inverse weberite MnGaF5·2H2O by r2SCAN+U -> rms displacement at 298 K (F, a) 0.107 Å, rms displacement at 298 K (F, b) 0.129 Å, rms displacement at 298 K (F, c) 0.134 Å
Nb3Rh [Pm-3n] by LDA -> density of states within about 0.4 eV of the Fermi level 0.912 states/eV per atom
CeNCl [No. 166] by r2SCAN+rVV10 -> exfoliation energy 14.2 meV/Å², exfoliation energy 31 meV/atom, layer ionisation energy 6.70 eV, layer electron affinity 5.48 eV
SrMgCuSi2 [I-4m2] by r2SCAN -> shear modulus 51.2 GPa, Young's modulus 123 GPa, Poisson ratio 0.20, density 3.91 g/cm³, hydrostatic bulk modulus 69.2 GPa, universal anisotropy index 0.10
ZrSnS2Se2 [No. 8], -3% isotropic strain within the (010) plane by PET-MAD-S 1.6 (machine-learned potential) -> energy relative to the unstrained cell 11.85 meV/atom, mean in-plane stress, positive in tension -2.514 GPa
MgPt2In4 [No. 166] by r2SCAN -> interband ε2 (0.5 eV) 96, interband ε2 (0.75 eV) 63, interband ε2 (1 eV) 38, interband ε2 (1.25 eV) 28, interband ε2 (1.5 eV) 19, interband ε2 (2 eV) 10
Na3TmCl6 [No. 148] by r2SCAN+rVV10 -> energy of formation -2.36 eV per atom
SrSiAs2 [I-42d] by HSE06+D3 -> volume 23.9 Å³ per atom
NaMoIn2F6 [P4/mmm], P4/mmm order with 67% unlike pairs by LDA -> net moment 0.30 μB per atom
BiSbTe3 [R3m], Sb vacancy by HSE06 (remark: further charges may be stable) -> transition level above valence band (+1/-3) 0.10 eV, transition level below conduction band (+1/-3) 0.54 eV
Mg6PdSn [P4/mmm], 119Sn Mössbauer spectrum by r2SCAN -> isomer shift against CaSnO3 or SnO2 (Sn) 2.09 mm/s, quadrupole splitting (Sn) -0.79 mm/s, field gradient Vzz (Sn) 9.50 ×10²¹ V/m², field gradient's asymmetry (Sn) 0.00
LiHfRhPb [No. 216] by HSE06 -> energy of formation -0.66 eV per atom
NaMo3Se3 [No. 176] by r2SCAN -> daylight through a 10 nm film 33 %, width of hyperbolic range 0.42 eV, mean interband ε2 from 800 to 2500 nm 0.60
CrSn2O6 [Pca21] by r2SCAN+U+rVV10 -> volume 10.9 Å³ per atom
post-perovskite magnesium metagermanate [No. 63], substitutional aluminum on the magnesium site by r2SCAN with HSE06 band edges -> transition level above valence band (+1/0) 4.72 eV, transition level below conduction band (+1/0) 0.01 eV
Li2Ga7 [No. 8] by Boltzmann equation in r2SCAN -> mean width of the phonons, as a share of their frequency, at 300 K by the Boltzmann equation in r2SCAN 10.21 %
Re2O5(SO4)2 [No. 32] by r2SCAN+rVV10 -> energy above hull 0.0 meV/atom, cohesive energy 4.96 eV/atom, density 4.54 g/cm³, formation energy with spin-orbit coupling -1.463 eV/atom
In0.25Al0.125Ga0.625As/Al0.375Ga0.625As0.875Sb0.125 on GaAs(001) by HSE06+SOC -> electron barrier from the first layer into the second 0.408 eV, hole barrier from the first layer into the second -0.0286 eV, calculated first layer's gap 1.16 eV, calculated second layer's gap 1.53 eV
stannite CZGeSe [No. 121], substitutional titanium on the germanium site, 1 out of 4 by PBEsol -> substitution energy -1.70 eV
CaSc4Ga5 [No. 123] by r2SCAN -> volume 19.6 Å³ per atom
Ba2SrAu6 [No. 191] by r2SCAN -> colour CIELAB (L*) 74, colour CIELAB (a*) -7, colour CIELAB (b*) 11, colour CIELAB (C*) 13
TlFe(PO4)2 [No. 12] by r2SCAN+U shifted to the HSE06 gap -> refractive index at 589 nm (along b) 1.86, refractive index at 589 nm (nearly perpendicular to the ab plane) 1.93, refractive index at 589 nm (at 8° from a) 2.02
CrAs2 [C2/m] by r2SCAN -> net moment 0.00 μB per atom
Si, In migration by the vacancy mechanism, diamond-cubic, on Si's site, paired with a vacancy of Si, charge -1 by HSE06 (remark: In r2SCAN, at the lowest form, the triplet lies only +0.02 eV from the closed shell before it relaxes, and it has a path only in the smaller cell; r2SCAN's value in the smaller cell, where this and the later corrections are taken, differs from the larger cell's by 0.20 eV; this method missed its lab check) -> migration barrier (in all three dimensions) 2.27 eV
Nb3WSe2S6 [No. 44] by r2SCAN+rVV10 (remark: metallic, and in good metals electrons carry most of the heat) -> bulk over shear modulus 1.59, longitudinal sound speed 4.07 km/s, transverse sound speed 2.38 km/s, mean sound speed 2.64 km/s, Debye temperature 291 K, minimum lattice thermal conductivity 0.67 W/(m K)
Bi2SnO5 [No. 36] by r2SCAN -> calculated smallest direct gap 2.451 eV
NaCuTe [No. 129], conduction-band electrons by r2SCAN+SOC -> Seebeck coefficient at 600 K (doping 1e+18 per cm³) -342 μV/K, Seebeck coefficient at 600 K (doping 1e+19 per cm³) -167 μV/K, Seebeck coefficient at 600 K (doping 1e+20 per cm³) -115 μV/K
La12Co5Rh [C2/m] by r2SCAN+rVV10 -> mean Bader basin volume (La) 32.4 Å³, mean Bader basin volume (Co) 24.8 Å³, mean Bader basin volume (Rh) 30.6 Å³
Ba2CeWO6 [No. 2] by r2SCAN+U -> electrons per atom (filled shells, Ba 5p) 5.9, band centre from the valence band top (filled shells, Ba 5p) -13.78 eV, electrons per atom (filled shells, Ce 5d) 1.3, band centre from the valence band top (filled shells, Ce 5d) -5.18 eV, electrons per atom (filled shells, Ce 4f) 1.3, band centre from the valence band top (filled shells, Ce 4f) -0.49 eV
MgNi2Ga [No. 123] by r2SCAN -> bulk modulus 135 GPa
C [Ia-3] by LCBOP (force field) -> energy relative to the C2/m structure 647.9 meV/atom
La2CuZn4Al3 [No. 115] by r2SCAN -> permittivity at 633 nm (ε1) 0.15, permittivity at 633 nm (ε2) 22